[PBEsol] LiLuTe2 [R-3m, no. 166]: static ε_r = 20
[r2SCAN+rVV10] La2Fe2I [P63/mmc]: net magnetic moment μ = 0.0 μB/atom
[r2SCAN] HfZrPd4Zn2 [P4/mmm, no. 123]: unscreened intraband plasma energy = 5.32 eV, lowest bulk plasmon energy = 12.86 eV, LSPR quality factor −ε′/ε″ (λ = 633 nm) = 0.05, solar absorptance α_s (opaque) = 39 %, luminous transmittance of a 10 nm thick film = 47 %, spectral width of the hyperbolic regime = 0.00 eV
[r2SCAN] AlCrRhO6 [P42nm, no. 102], calculated at 600 K: frequency at 50% cumulative lattice thermal conductivity = 97 cm-1, frequency at 90% cumulative lattice thermal conductivity = 254 cm-1
[MS-PBEl] Ca4InSb [P4/mmm, no. 123], (101) slab, 17.2 Å thick film: workfunction = 2.2 eV
[HSE06] BaMg2Bi2 [P-3m1], interstitial H: (+1/−1) thermodynamic transition level above the valence band edge = 0.20 eV, (+1/−1) thermodynamic transition level below the conduction band edge = 0.93 eV
[EAM (force field)] TiCoCuAl [Pmm2, no. 25] (remark: doubtful: it relaxed to a cell whose proportions differ from the given one's by over 8%): bulk modulus K = 102 GPa
[r2SCAN] HfPd9Al2 [P4/mmm, no. 123]: stiffness coefficient c11 = 234 GPa, stiffness coefficient c12 = 157 GPa, stiffness coefficient c13 = 162 GPa, stiffness coefficient c33 = 226 GPa, stiffness coefficient c44 = 101 GPa, stiffness coefficient c66 = 93.5 GPa
[r2SCAN with HSE06 band edges] HgCdO2 [C2/m], In on Cd's site, in equilibrium with the phases into which the crystal would decompose (remark: The perfect crystal gains by a distortion that a defect or a carrier set off in another calculation, so it is probably unstable at 0 K, and these numbers are for the undistorted form): defect formation energy ΔH_D,q (q = +1, E_F = E_V) = -1.46 eV, defect formation energy ΔH_D,q (q = 0, E_F = E_V) = 0.41 eV
[r2SCAN with HSE06 band edges] delafossite copper gallium oxide, Si dopant on a Ga site (remark: further charges may be stable): (+1/0) thermodynamic transition level above the valence band edge = 2.38 eV, (+1/0) thermodynamic transition level below the conduction band edge = 0.07 eV
[r2SCAN] Ag4SF3 [P2/c, no. 13]: electric field gradient V_zz at S = 7.01 ×10²¹ V/m², quadrupole asymmetry parameter for sulfur = 0.77, S quadrupolar coupling magnitude = 11.8 MHz, maximum sulfur nuclear quadrupole resonance (NQR) frequency = 6.43 MHz
[r2SCAN+rVV10 with HSE06 band edges] half-Heusler LiAlGe(110)/orthorhombic Zn2SnO4(010) [spinel (110)] junction: band offset VBM(film) − VBM(substrate) = 2.96 eV, band offset CBM(film) − CBM(substrate) = 0.47 eV